compound	symmetry	theory	result
In4BiSb3	I4mm	r2SCAN-L	unit-cell volume (16 atoms) 484.7 Å³
RbKPtC2	P3m1	HSE06	unit-cell volume (Z = 1) 127.7 Å³